Q: What does HSE06 give for AuBaO2 in C2/m (at the lattice parameters of CaAuO2)?
A: The calculated band gap is 2.28 eV.

Task: estimate the r2SCAN+rVV10 result for C11H7Co2N3O7 in P-1.
Answer: elastic constant (C45) -4.9 GPa, elastic constant (C46) -5.6 GPa and elastic constant (C56) 3.7 GPa

Task: estimate the HSE06 result for a (101)-oriented Hf3GeO8 surface in I-42m (terminated by O over Hf, from the bulk band edges).
Answer: surface electron affinity 1.25 eV

Task: estimate the HSE06 result for BaScAs2O8 in C2/m.
Answer: sizes of the largest moments within atomic spheres (O) 0.37 μB

Q: What does r2SCAN give for Al2In3Y3 in Cmcm?
A: The reflectance (450 nm) is 48 %, the reflectance (550 nm) is 51 %, the reflectance (633 nm) is 52 % and the reflectance (650 nm) is 52 %.

Task: estimate the HSE06 result for AgSnZnMnSe4 in C2 (spins up-up-down).
Answer: largest spin moment on one atom 4.247 μB

Task: estimate the r2SCAN result for Ca2Ni3PdSb4 in P-4m2.
Answer: quadrupole coupling size (Pd) 9.15 MHz and highest NQR line (Pd) 2.75 MHz

Q: What does r2SCAN + SOC give for Rh3B in Cmcm?
A: The spin magnetisation is 0.33 T.